We ran r²SCAN+rVV10 on monoclinic (N₂H₆)(H₂PO₄)₂ [P2₁/c, #14] and found that its effective hole mass parallel to b is 10 mₑ, its mh at 16° to the (100) plane normal is 17 mₑ and its hole effective mass at 16 degrees from the crystallographic c direction is 26 mₑ.